Ta2HfC3 (space group I4/mmm), on the lattice of Ta2NbC3 / PBEsol / ⟨d_NN⟩ 2.208 Å / mean bond length between the Hf site and its 6 nearest neighbours 2.231 Å
ThCo2As2 (space group P4/nmm), (100) surface, 8.3 Å film / PBEsol / ⟨d_NN⟩ 2.411 Å / slab thickness between the outermost nuclei 6.798 Å / shortest interatomic distance d_min 2.280 Å
Ag2Cd (space group R-3m), lattice parameters set to Ag2In values / PBEsol / ⟨d_NN⟩ 2.888 Å / mean bond length between the Cd site and its 12 nearest neighbours 2.994 Å
AlB2-type TaB2 (space group P6/mmm), +5.4% shear strain between [1-100] and [0001] / PBEsol / ⟨d_NN⟩ 1.972 Å / shortest B nearest-neighbour distance 1.779 Å / d_max from B to its first coordination shell 1.783 Å
NiCu3Al (space group R3m), lattice parameters set to AgCu3Al values / PBE / ⟨d_NN⟩ 2.637 Å / mean bond length between the Ni site and its 12 nearest neighbours 2.677 Å
magnesia, under biaxial strain of -3.6% in the (111) plane, other dimensions fixed / PBEsol / ⟨d_NN⟩ 2.058 Å / shortest O nearest-neighbour distance 2.058 Å / d_max from O to its first coordination shell 2.058 Å
ZrHfC2 (space group P-6m2), lattice parameters set to ZrWC2 values / PBEsol / ⟨d_NN⟩ 2.235 Å / mean bond length between the Hf site and its 6 nearest neighbours 2.229 Å
HfWTi2O8 (space group C222), under biaxial strain of +3% in the (001) plane, other dimensions fixed / PBEsol / ⟨d_NN⟩ 1.991 Å / shortest Ti nearest-neighbour distance 1.988 Å / d_max from Ti to its first coordination shell 2.086 Å
hcp lanthanum (space group P6_3/mmc), under biaxial strain of -2.25% in the (10-10) plane, other dimensions fixed / r²SCAN / ⟨d_NN⟩ 3.654 Å / shortest La nearest-neighbour distance 3.654 Å / d_max from La to its first coordination shell 3.796 Å
MoSiC2 (space group P63mc), (11-20) surface, 7.8 Å film / PBE / ⟨d_NN⟩ 1.900 Å / slab thickness between the outermost nuclei 6.418 Å / shortest interatomic distance d_min 1.817 Å
Pb3SeTe2 (space group P-3m1), (11-20) surface, 4.6 Å film / PBE / ⟨d_NN⟩ 2.953 Å / slab thickness between the outermost nuclei 2.492 Å / shortest interatomic distance d_min 2.851 Å
YIn2GaN4 (space group Cm), (010) surface plane, 8.9 Å thick film / r²SCAN / ⟨d_NN⟩ 2.027 Å / slab thickness between the outermost nuclei 7.529 Å / shortest interatomic distance d_min 1.844 Å
RuNiAl2, slab model of the (110) surface, around 10 angstroms thick, outermost aluminum swapped out for silicon / PBEsol / ⟨d_NN⟩ 2.464 Å / vertical distance between the top and bottom atoms 8.383 Å / distance from a substituted site to the nearest host atom in the film 2.425 Å
Cd2ZnS3 (space group C2), (100) surface plane, 18.0 Å thick film / PBEsol / ⟨d_NN⟩ 2.371 Å / slab thickness between the outermost nuclei 16.45 Å / shortest interatomic distance d_min 2.255 Å
VZr2N3 (space group I4/mmm), lattice parameters set to HfZr2N3 values / PBEsol / ⟨d_NN⟩ 2.185 Å / mean bond length between the V site and its 6 nearest neighbours 2.255 Å
ScCd (space group Pm-3m), lattice parameters set to AgCd values / PBEsol / ⟨d_NN⟩ 2.864 Å / mean bond length between the Sc site and its 8 nearest neighbours 2.864 Å
La3Mg, (111) film, about 12 Å thick, with Y for the outermost La / PBEsol / ⟨d_NN⟩ 3.366 Å / vertical distance between the top and bottom atoms 8.494 Å / distance from a substituted site to the nearest host atom in the film 3.343 Å
D022-TiGa3 (space group I4/mmm), lattice parameters set to TiAl3 values / PBEsol / ⟨d_NN⟩ 2.698 Å / mean bond length between the Ga site and its 12 nearest neighbours 2.810 Å
Pt2Ge (space group Pnma), lattice parameters set to Ni2Ge values / PBEsol / ⟨d_NN⟩ 2.342 Å / mean bond length between the Pt site and its 13 nearest neighbours 2.588 Å
HfTi5N6 (space group P-1), under biaxial strain of +2.4% in the (100) plane, other dimensions fixed / r²SCAN / ⟨d_NN⟩ 2.111 Å / shortest Hf nearest-neighbour distance 2.182 Å / d_max from Hf to its first coordination shell 2.219 Å
Zn2As2O7 (space group C2/m), +1.5% biaxial strain in the (100) plane, other dimensions held / PBE / ⟨d_NN⟩ 1.786 Å / shortest O nearest-neighbour distance 1.716 Å / d_max from O to its first coordination shell 1.751 Å
half-Heusler ScAuSn (space group F-43m), (110) surface, 6.8 Å film / PBEsol / ⟨d_NN⟩ 2.757 Å / slab thickness between the outermost nuclei 5.024 Å / shortest interatomic distance d_min 2.688 Å
fluorite-type strontium chloride, (111) surface plane, 16.0 Å thick film / PBEsol / ⟨d_NN⟩ 2.990 Å / slab thickness between the outermost nuclei 14.15 Å
Ti2NbCN2 (space group P3m1), lattice parameters set to Hf2NbCN2 values / PBEsol / ⟨d_NN⟩ 2.219 Å / mean bond length between the Ti site and its 6 nearest neighbours 2.231 Å
PtPb, slab model of the (10-10) surface, around 11 angstroms thick, outermost lead swapped out for antimony / PBE / ⟨d_NN⟩ 2.799 Å / vertical distance between the top and bottom atoms 9.462 Å / distance from a substituted site to the nearest host atom in the film 2.787 Å
Pt2Ga3 (space group P-3m1), under biaxial strain of +1.5% in the (0001) plane, other dimensions fixed / PBEsol / ⟨d_NN⟩ 2.542 Å / shortest Ga nearest-neighbour distance 2.521 Å / d_max from Ga to its first coordination shell 3.105 Å
Cd5S3Se2 (space group R3m), (11-20) surface plane, 8.5 Å thick film / PBE / ⟨d_NN⟩ 2.539 Å / slab thickness between the outermost nuclei 7.077 Å / shortest interatomic distance d_min 2.493 Å
HfTaCu2 (space group P-6m2), lattice parameters set to TiTaCu2 values / r²SCAN / ⟨d_NN⟩ 2.726 Å / mean bond length between the Hf site and its 12 nearest neighbours 2.778 Å
iron sesquioxide (space group R-3c), (0001) surface plane, 6.6 Å thick film / PBEsol / ⟨d_NN⟩ 1.833 Å / slab thickness between the outermost nuclei 5.146 Å / shortest interatomic distance d_min 1.797 Å
CSi4 (space group C2/m), (010) surface plane, 5.2 Å thick film / PBEsol / ⟨d_NN⟩ 1.960 Å / slab thickness between the outermost nuclei 4.538 Å / shortest interatomic distance d_min 1.360 Å
Na2ReIBr5, sheet / PBEsol / ⟨d_NN⟩ 2.624 Å / vertical distance between the top and bottom atoms 3.218 Å / a-axis lattice constant 7.191 Å / unit-cell edge length b 12.33 Å / nearest-neighbor distance averaged over I atoms 2.707 Å / nearest-neighbor distance averaged over Br atoms 2.517 Å
CsCl-type RuGa, under biaxial strain of +2% in the (110) plane, other dimensions fixed / PBEsol / ⟨d_NN⟩ 2.606 Å / shortest Ga nearest-neighbour distance 2.606 Å / d_max from Ga to its first coordination shell 2.641 Å